DFT results

With r²SCAN+rVV10, we obtain for trigonal SiO2 (01-11) on a hexagonal Ti (10-10) substrate (remark: an idealized interface; this method failed its lab check) an inverse interface capacitance (electronic response only) of -1.6 m²/F and a ΔEOT in the optical (ion-clamped) limit of -0.6 Å.